Compound & Space group & Case & Theory & Third-order force as a percentage of the second-order force for classical thermal displacements & Percentage share of four-phonon interactions in the scattering of heat-conducting phonons & Coherence contribution to lattice thermal conductivity in percent \\
\hline
K2ReH9 & P-62m, hexagonal & temp. 300 K & r2SCAN & 16 & 9 & 24 \\
type-II clathrate Si & - & temp. 300 K & r2SCAN & 15 & 5 & 1 \\
Zn2InCr3S8 & R-3m, rhombohedral & temp. 300 K & r2SCAN & 17 & 5 & 2 \\
CoMn2TiO6 & R3, rhombohedral & temp. 600 K & r2SCAN+U & 22 & 10 & 16 \\